With r2SCAN+rVV10 shifted to the HSE06 gap, we obtain for RbAgI4 (C2/m) a refractive index at 589 nm (along b) of 1.95, a refractive index at 589 nm (at 41° from c) of 2.02 and a refractive index at 589 nm (at 33° from a) of 5.69.